DFT results

At the GGA-PBEsol level, SnZnRu₃FeMoNb (P4/nmm) shows a unit cell volume of 229.4 Å³ and a number of atoms in the cell of 16. At the GGA-PBEsol level, ZnIrNb (P-62m) shows a volume of the unit cell of 134.6 Å³ and a number of atoms in the cell of 9.